[r²SCAN+U] K3CoO4 (I-42m, #121): cell volume (Z = 2) = 288.2 Å³
[PBE+rVV10L] h-BN (P63/mmc): cell volume (Z = 2) = 37.56 Å³, volume per atom = 9.390 Å³
[DFT (PBEsol)] Mg6SnS8 (Fm-3m, #225): cell volume (60 atoms) = 1122 Å³, volume per atom = 18.70 Å³
[r2SCAN meta-GGA] BaCu4Ga4 (I4/m, #87): cell volume (18 atoms) = 326.0 Å³
[r²SCAN+U] InTiF4 (Pnma, #62): cell volume = 778.6 Å³, number of atoms in the cell = 48
[r2SCAN meta-GGA] HgSn5 (P6/mmm, #191): cell volume = 161.4 Å³, number of formula units Z = 1
[DFT (PBEsol)] Ru3CuAl4 (P2/m, #10): cell volume (8 atoms) = 106.8 Å³, volume per atom = 13.36 Å³
[DFT (PBE)] Be2CuZnAl2 (Pm): cell volume = 164.1 Å³, number of atoms in the cell = 12
[r²SCAN+D3(BJ)] SI (Aea2, #41): cell volume = 529.0 Å³, number of atoms in the cell = 16
[TPSS] Pt5Au (P4/mmm, #123): cell volume (6 atoms) = 94.11 Å³
[r2SCAN meta-GGA] CoTi3S6 (P6322): cell volume (20 atoms) = 345.0 Å³, volume per atom = 17.25 Å³
[r²SCAN+rVV10] KNaMg2H3F3 (R-3m, #166): cell volume (hexagonal axes, Z = 3) = 359.7 Å³
[HSE06+D3] HfTiSnS6 (R3, #146): cell volume (hexagonal axes, 27 atoms) = 594.8 Å³
[DFT (PBEsol)] Nb2ZnC (P63/mmc): cell volume (Z = 2) = 113.8 Å³
[BEEF-vdW] WSi2C3 (Imm2): cell volume = 136.2 Å³, number of atoms in the cell = 12
[r²SCAN+rVV10] Cu(SCN)2 (P-1, #2): cell volume (Z = 1) = 116.4 Å³